Within EAM (force field), γ-TiCu in P4/nmm is found to have a minimum optical phonon frequency ω$_{min}$ at the Γ point (imaginary modes negative) of 166.8 cm⁻¹.
WMoS$_{4}$ in #35 was studied in HSE06 with spin–orbit coupling, where its intrinsic a-axis thermopower at 900 K equals -108 μV/K, its intrinsic Seebeck coefficient along the b axis at 900 K equals 269 μV/K and its intrinsic Seebeck coefficient along the c axis at 900 K equals -231 μV/K.
Na$_{3}$ScCl$_{6}$ in #1 was studied in r²SCAN+rVV10, where its density equals 2.21 g/cm³, its decomposition energy ΔE$_{d}$ (compound minus competing phases) equals 31 meV atom⁻¹ and its E$_{coh}$ per atom equals 3.82 eV/atom.
Within r²SCAN+U, K$_{4}$MnF$_{6}$ in #167 is found to have a width of the fully spin-polarized energy window below the VBM of 2.97 eV and an opposite-spin conduction band edge above the CBM of 0.22 eV.
MoRu$_{2}$Ni in #123 was studied in HSE06, where its N(E) within ~0.2 eV of E$_{F}$ equals 0.380 states/eV per atom and its Fermi velocity averaged over the Fermi surface equals 7.399 10⁵ m/s.
TmRuB2 in Pnma was studied in r2SCAN, where its real dielectric function ε$_{1}$(633 nm) equals 8.5 and its imaginary part of the relative permittivity at 633 nm equals 22.
Within HSE06, Y$_{4}$P$_{3}$Bi in #65 is found to have a calculated bandgap of 0.00 eV.
Within HSE06, Rb2S5 in P212121 is found to have a calculated bandgap of 2.73 eV.
Within HSE06, Ti2VMo2 in R-3m is found to have a minimum optical phonon frequency ω$_{min}$ at the Γ point (imaginary modes negative) of 185.6 cm⁻¹.
Within r2SCAN, Cs2BaNp2O7 in I4/mmm is found to have a size of the spin moment per neptunium atom with spin-orbit interaction included of 1.57 Bohr magnetons.
The (001) surface of TiTa$_{5}$W$_{6}$ in #71 (film 13.6 angstroms in thickness) was studied in r2SCAN, where its average nearest-neighbor distance ⟨d$_{NN}$⟩ equals 2.740 Å, its film thickness t from the outermost nuclear positions equals 11.28 Å and its smallest interatomic separation equals 2.705 Å.
Within r2SCAN, NaBrO₄·H₂O in #15 is found to have a b-axis electron effective mass of 0.74 mₑ, an electron effective mass along a direction 7° from [001] of 0.91 mₑ and a m$_{n}$* at 7° to the bc-plane normal of 1.0 mₑ.
La$_{2}$RhIr$_{3}$Si$_{4}$ in #115 was studied in r2SCAN, where its real dielectric function ε$_{1}$(633 nm) equals 5.5 and its imaginary part of the relative permittivity at 633 nm equals 15.
Mg$_{4}$NiO$_{5}$ in #12 (parallel magnetic moments) was studied in HSE06, where its highest spin moment of any atom equals 1.696 Bohr magnetons.
Within r²SCAN+rVV10, PtS2 in P63mc (at 600 K) is found to have a 100 × F$_{cubic}$/F$_{harmonic}$ at classical thermal displacements of 17, a percentage contribution of four-phonon processes to the scattering of heat-carrying phonons of 11 and a 100 × κ$_{C}$/(κ$_{P}$ + κ$_{C}$) of 0.00.
ScTi$_{2}$GaN in #123 was studied in r2SCAN, where its Im ε$_{inter}$ at ħω = 3 eV equals 17 and its Im ε$_{inter}$ at ħω = 5 eV equals 7.6.
Within r²SCAN+rVV10, a film of Pb(111) on CeO$_{2}$(111) (fluorite structure) is found to have an interfacial separation of 2.43 Å.
Co3TiO8 in P63mc was studied in r²SCAN+U shifted to the HSE06 gap, where its long-wavelength limit of the optical refractive index n$_{∞}$ equals 2.79, its high-frequency dielectric constant ε$_{∞}$ equals 7.79, its optical constant n at 589 nm equals 3.13, its optical birefringence (λ → ∞) equals 0.175, its refractive-index anisotropy at 589 nm equals 0.193 and its direct optical absorption onset E$_{onset}$ at 1 μm⁻¹ equals 2.57 eV.
A randomly mixed alloy of FeAl$_{0.733}$Si$_{0.267}$ in #123 was studied in r2SCAN, where its E$_{mix}$ equals 1.9 meV atom⁻¹, its solid-solution interaction parameter W equals 0.019 eV per shared site, its total spin moment per atom equals 0.00 μ_B/atom, its density equals 5.97 g/cm³ and its volume in excess of the Vegard's law prediction equals -3.2 %.
Within r2SCAN, the (101) surface of ScVP in #129 (terminated by half a plane of Sc, with V beneath) is found to have an E$_{vac}$ − E$_{F}$ of 3.16 eV.
Na3CrH6 in C2/m was studied in PBEsol+DMFT, where its largest screened d-shell local moment in the paramagnetic phase equals 3.282 Bohr magnetons and its maximum short-time (τ = 0) d-shell moment equals 3.460 Bohr magnetons.
C$_{12}$H$_{14}$Cl$_{4}$N$_{2}$O$_{2}$U in #2 was studied in r²SCAN shifted to the HSE06 gap with spin–orbit coupling, where its 589 nm refractive index for polarization 41° off the c-axis equals 1.61, its index of refraction at 31° to the b-axis for a wavelength of 589 nm equals 1.81 and its 589 nm refractive index along an indicatrix axis inclined at 48° to a equals 1.85.
C$_{10}$H$_{12}$N$_{2}$O$_{4}$ in #2 was studied in DSH, where its calculated bandgap equals 6.96 eV.
A Sb dopant on a Te site (site 3 of 7) in CdHg$_{4}$Zn$_{2}$Te$_{7}$ in #44 (on 1 of 14 sublattice sites) was studied in PET-OMat-S (machine-learned potential), where its substitution energy equals 1.09 eV.
Ta$_{3}$W$_{2}$Ni$_{4}$ in #123 was studied in r2SCAN, where its density equals 14.94 g/cm³, its decomposition energy ΔE$_{d}$ (compound minus competing phases) equals 16 meV atom⁻¹, its E$_{coh}$ per atom equals 6.73 eV/atom and its Fermi-level density of states equals 0.40 per eV per atom.
CuV$_{2}$Se$_{4}$ in #6 was studied in r2SCAN, where its elastic constant C$_{11}$ equals 120 GPa, its elastic constant C$_{12}$ equals 42.3 GPa, its elastic constant C$_{13}$ equals 35.1 GPa, its elastic constant C$_{22}$ equals 95.3 GPa, its elastic constant C$_{23}$ equals 39.4 GPa and its elastic constant C$_{33}$ equals 109 GPa.
MgZnS$_{2}$ in #122 (temperature: 300) was studied in HSE06, where its highest principal lattice thermal conductivity at 300 K from the Peierls–Boltzmann equation with the HSE06 hybrid functional equals 15.62 W/(m·K), its HSE06-BTE average κ$_{lat}$ at 300 K with no isotope scattering equals 15.32 W/(m·K), its Γ$_{4ph}$/Γ$_{total}$ of heat-carrying modes (300 K, BTE, HSE06) equals 8.2 %, its phonon mean free path at 50% cumulative lattice thermal conductivity at 300 K (BTE, HSE06) equals 193.2 nm, its κ$_{ph}$(300 K) along a from HSE06 Boltzmann transport calculations equals 14.41 W/(m·K) and its bb component of the lattice thermal conductivity tensor at 300 K (BTE with HSE06 force constants) equals 14.41 W/(m·K).
Cs2Cd2AsBi in P4mm was studied in LDA, where its N(E) within ~0.2 eV of E$_{F}$ equals 0.073 states/eV per atom, its G$_{Hill}$ equals 13.74 GPa, its Young's modulus (Voigt–Reuss–Hill average) equals 35.33 GPa, its C11 equals 58.04 GPa, its C12 equals 12.12 GPa and its C13 equals 17.40 GPa.
Within r²SCAN+rVV10, C$_{32}$H$_{36}$Al$_{2}$Cl$_{2}$CrN$_{2}$S$_{2}$ in #2 is found to have an average net Bader charge per Cl atom of -0.76 e.
Within r2SCAN, AgCu$_{2}$SiF$_{8}$ in #2 is found to have an Ag-projected ⟨ω$_{ph}$⟩ of 74 cm⁻¹, a Cu-projected ⟨ω$_{ph}$⟩ of 154 cm⁻¹, a Si-projected ⟨ω$_{ph}$⟩ of 548 cm⁻¹ and a F-projected ⟨ω$_{ph}$⟩ of 323 cm⁻¹.
Within r2SCAN, Mn$_{3}$CoIr$_{24}$ in #166 is found to have a shear modulus of elasticity of 202 GPa and a Young's modulus of elasticity of 502 GPa.
Within r2SCAN, Fe$_{2}$CoZn in #123 is found to have an unscreened plasma energy of the conduction electrons of 5.07 eV, a lowest bare plasma energy over all polarisations of 4.80 eV, an energy of the lowest plasmon mode of 15.53 eV, a plasmonic quality factor −ε$_{1}$/ε$_{2}$ at 633 nm of 0.51, an α$_{s}$ (opaque sample) of 34 % and a visible light transmittance of a 10 nm film of 22 %.